the La-Ir compound LaIr2 in Fd-3m, No. 227 was studied in GGA-PBEsol, where its volume of the conventional unit cell equals 445.7 Å³, its number of atoms in the cell equals 24 and its volume per atom equals 18.57 Å³.